Calculated properties

| formula | space group | case | theory | remark | result |
|---|---|---|---|---|---|
| orthorhombic UNi2Al3 intermetallic | Cmmm | zirconium substituting for uranium, substituted fraction x = 1/6 | r2SCAN | doubtful | electronic DOS in a window of about ±0.4 eV centered on the Fermi energy 0.587 states/eV per atom; spin polarization ratio near the Fermi energy 33.19 %; total spin magnetic moment of the cell 10.31 μB; largest local spin magnetic moment μ_spin 2.219 μB |
| monoclinic lanthanum yttrium gold silicide La3YAu4Si4 | C2/m | - | PBEsol | - | electronic DOS in a window of about ±0.4 eV centered on the Fermi energy 0.536 states/eV per atom |
| Ti5Ir6Cu | Immm | - | vdW-DF | - | electronic DOS in a window of about ±0.4 eV centered on the Fermi energy 0.740 states/eV per atom |
| monoclinic Y3Ru3Ga8 intermetallic | C2/m | platinum substituting for ruthenium (4-fold site), substituted fraction x = 1/6 | r2SCAN+rVV10 | - | electronic DOS in a window of about ±0.4 eV centered on the Fermi energy 0.460 states/eV per atom |